Compound	Space group	Theory	Result	measured
monoclinic Li2Eu5O8	#12	r2SCAN	formation energy relative to the convex hull 14 meV/atom; atomisation energy per atom 5.36 eV atom⁻¹; electronic density of states at the Fermi level N(EF) 0.97 per eV per atom; unenhanced Sommerfeld coefficient γ 34.2 mJ/(mol K²); calculated density 7.59 g/cm3	-
hexagonal SnVSe2	#187	r2SCAN	formation energy relative to the convex hull 134 meV/atom; atomisation energy per atom 3.88 eV atom⁻¹; electronic density of states at the Fermi level N(EF) 0.35 per eV per atom; unenhanced Sommerfeld coefficient γ 3.28 mJ/(mol K²); calculated density 6.03 g/cm3; spin-orbit-corrected formation energy per atom -0.625 eV atom⁻¹	-
FeNi3Zn	C2/m	r2SCAN	formation energy relative to the convex hull 65 meV/atom; atomisation energy per atom 4.13 eV atom⁻¹; electronic density of states at the Fermi level N(EF) 0.59 per eV per atom; unenhanced Sommerfeld coefficient γ 7.00 mJ/(mol K²); calculated density 8.79 g/cm3	-
monoclinic TiSnS4	#12	r2SCAN+rVV10	formation energy relative to the convex hull 74 meV/atom; atomisation energy per atom 4.39 eV atom⁻¹; electronic density of states at the Fermi level N(EF) 0.04 per eV per atom; unenhanced Sommerfeld coefficient γ 0.60 mJ/(mol K²); calculated density 3.79 g/cm3; spin-orbit-corrected formation energy per atom -0.942 eV atom⁻¹	-
triclinic LaAu8Al2	#2	r2SCAN	formation energy relative to the convex hull 0.0 meV/atom; atomisation energy per atom 3.99 eV atom⁻¹; electronic density of states at the Fermi level N(EF) 0.31 per eV per atom; unenhanced Sommerfeld coefficient γ 7.9 mJ/(mol K²); calculated density 14.2 g/cm3; spin-orbit-corrected formation energy per atom -0.501 eV atom⁻¹	-
RuPt8	I4/mmm	r2SCAN	formation energy relative to the convex hull 0.0 meV/atom; atomisation energy per atom 5.76 eV atom⁻¹; electronic density of states at the Fermi level N(EF) 0.92 per eV per atom; unenhanced Sommerfeld coefficient γ 19.53 mJ/(mol K²); calculated density 20.09 g/cm3; spin-orbit-corrected formation energy per atom -0.007 eV atom⁻¹	-
hexagonal VS	#187	r2SCAN	formation energy relative to the convex hull 312 meV/atom; atomisation energy per atom 4.82 eV atom⁻¹; electronic density of states at the Fermi level N(EF) 0.72 per eV per atom; unenhanced Sommerfeld coefficient γ 3.38 mJ/(mol K²); calculated density 5.19 g/cm3	VS (phase not stated): density 4.89 g/cm³
Y12Fe6In	Im-3	r2SCAN	formation energy relative to the convex hull 83 meV/atom; atomisation energy per atom 4.22 eV atom⁻¹; electronic density of states at the Fermi level N(EF) 0.84 per eV per atom; unenhanced Sommerfeld coefficient γ 37.6 mJ/(mol K²); calculated density 5.29 g/cm3	-
tetragonal Y3Cu2B2N3	#139	r2SCAN	formation energy relative to the convex hull 51 meV/atom; atomisation energy per atom 5.90 eV atom⁻¹; electronic density of states at the Fermi level N(EF) 0.25 per eV per atom; unenhanced Sommerfeld coefficient γ 6.0 mJ/(mol K²); calculated density 6.14 g/cm3	-
SrGaBi	Pnma	r2SCAN+rVV10	formation energy relative to the convex hull 71 meV/atom; atomisation energy per atom 3.17 eV atom⁻¹; electronic density of states at the Fermi level N(EF) 0.08 per eV per atom; unenhanced Sommerfeld coefficient γ 0.57 mJ/(mol K²); calculated density 6.40 g/cm3; spin-orbit-corrected formation energy per atom -0.657 eV atom⁻¹	-
monoclinic KBa2WO6	#14	r2SCAN	formation energy relative to the convex hull 101 meV/atom; atomisation energy per atom 5.51 eV atom⁻¹; electronic density of states at the Fermi level N(EF) 0.18 per eV per atom; unenhanced Sommerfeld coefficient γ 4.2 mJ/(mol K²); calculated density 5.87 g/cm3; spin-orbit-corrected formation energy per atom -2.510 eV atom⁻¹	-
orthorhombic CuPdIrS4	#74	r2SCAN	formation energy relative to the convex hull 25 meV/atom; atomisation energy per atom 4.29 eV atom⁻¹; electronic density of states at the Fermi level N(EF) 0.12 per eV per atom; unenhanced Sommerfeld coefficient γ 2.03 mJ/(mol K²); calculated density 6.72 g/cm3; spin-orbit-corrected formation energy per atom -0.445 eV atom⁻¹	-